* Hf3N (space group P6322): PBEsol enthalpy of formation -1.03 eV/atom
* Nb2Ni3Cu (space group P63/mmc): r2SCAN ε_2^inter(0.5 eV) 113, ε_2^inter(0.75 eV) 79, ε_2^inter(1 eV) 64, ε_2^inter(1.25 eV) 55, ε_2^inter(1.5 eV) 44, ε_2^inter(2 eV) 28
* WMoO6 (space group P-1): r2SCAN bulk modulus B 39 GPa
* Ba7Ti2Ta4O21 (space group R-3m): r2SCAN average frequency weighted by the Ba partial VDOS 112 1/cm, average frequency weighted by the Ti partial VDOS 323 1/cm, average frequency weighted by the Ta partial VDOS 179 1/cm, average frequency weighted by the O partial VDOS 407 1/cm